Calculated properties

Formula, Symmetry, Theory, Result
orthorhombic iron gallium nitride Fe₂GaN₃, "Imm2, no. 44", DFT (PBE), unit cell volume (Z = 2) 124.1 Å³
trigonal zirconium titanium tin sulfide ZrTiSnS₆, "P3m1, no. 156", rev-vdW-DF2, unit cell volume (9 atoms) 193.1 Å³
tetragonal sodium copper vanadium selenide NaCu₂VSe₄, "P-42m, no. 111", r2SCAN+SOC, unit cell volume (8 atoms) 220.2 Å³; volume per atom 27.53 Å³
hexagonal intermetallic NbPt₃, "P6₃/mmc, no. 194", r2SCAN meta-GGA, unit cell volume (Z = 2) 125.2 Å³; volume per atom 15.65 Å³